Compound, Symmetry, Theory, Remark, Result
AgAuSc, "I4mm, no. 107", BEEF-vdW, -, unit cell volume 115.7 Å³; number of formula units Z 2
AgAl3Cu, "P3m1, no. 156", GGA-PBEsol, -, volume of the conventional unit cell (5 atoms) 79.90 Å³; volume per atom 15.98 Å³
Mn2In3, P4/m, GGA-PBEsol, not the ground state, unit cell volume (Z = 2) 179.3 Å³
Nb, "Fm-3m, no. 225", GGA-PBEsol, -, unit-cell volume (4 atoms) 72.46 Å³
AsBi2Cs4PSr4, "I4mm, no. 107", TM, -, unit cell volume (24 atoms) 1054 Å³
Co3Ni2, "R-3m, no. 166", GGA-PBEsol, -, "volume of the unit cell (hexagonal axes, 15 atoms) 155.9 Å³"
SiZn2, "Fm-3m, no. 225", HSE, -, unit-cell volume 206.2 Å³; number of atoms in the cell 12; volume per atom 17.19 Å³
BaMg3O4, "Pm-3m, no. 221", r²SCAN, -, volume of the conventional unit cell 108.7 Å³; number of atoms in the cell 8